compound & symmetry & functional & remark & result \\
\hline
Pb5HgS3Te3 & P3m1 & PBEsol & - & unit cell volume 436.9 Å³; number of formula units Z 1 \\
Zr3TaCr8 & R3m & r2SCAN & - & unit cell volume (hexagonal axes) 526.2 Å³; number of formula units Z 3 \\
Ba2SnMnO6 & P4/mmm, tetragonal & SevenNet-l3i5 (machine-learned potential) & not the ground state & unit cell volume (Z = 1) 137.9 Å³; volume per atom 13.79 Å³ \\
In2AsSb & P-4m2 & PBEsol & - & unit cell volume 125.5 Å³; number of formula units Z 1 \\
La2YHf & Pmmm, orthorhombic & MS0 & - & unit cell volume (Z = 1) 122.3 Å³; volume per atom 30.58 Å³ \\
TiV2WN4 & P3m1, trigonal & SCAN+rVV10 & - & unit cell volume 73.49 Å³; number of formula units Z 1 \\
IrAl3 & P-6m2, hexagonal & MACE-MPA-0 (machine-learned potential) & - & unit cell volume 60.16 Å³; number of formula units Z 1 \\
Ca2PI & R-3m, rhombohedral & PET-OMat-S+D3(BJ) (machine-learned potential) & - & unit cell volume (hexagonal axes) 341.3 Å³; number of formula units Z 3 \\
hexagonal ZnIn2S4 & P-3m1 & r2SCAN+rVV10 & - & unit cell volume 323.5 Å³; number of atoms in the cell 14 \\
C2H7ClN4O4Te & P-1, triclinic & optPBE-vdW & - & unit cell volume 453.5 Å³; number of formula units Z 2; volume per atom 11.93 Å³ \\
In2Ga2ScAlN6 & P1, triclinic & LDA & - & unit cell volume (12 atoms) 151.2 Å³ \\
Hg6S3Se2Te & R3m, rhombohedral & PET-OMat-S (machine-learned potential) & - & unit cell volume (hexagonal axes, 36 atoms) 1075 Å³ \\